Computed values

Cu2MnGaS4 in I-42m | r²SCAN | energy above the ground-state hull 8 meV atom⁻¹ | cohesive energy 3.92 eV/atom | total density of states (TDOS) at EF 0.41 per eV per atom | unenhanced Sommerfeld coefficient γ 7.76 mJ/(mol K²) | mass per unit volume 4.18 g cm⁻³
Nb3Rh in Fm-3m | PET-OMAD-S (machine-learned potential) | lowest q = 0 optical phonon frequency ν_opt (minus sign if imaginary) 161.1 cm-1 | isotropically averaged linear thermal expansion coefficient (TEC) at 300 K 7.103 ppm/K | overall Grueneisen parameter (T = 300 K) 1.710 | heat capacity at constant pressure (300 K) 95.64 J/(mol K) | entropy at 298.15 K 131.16 J/(mol K)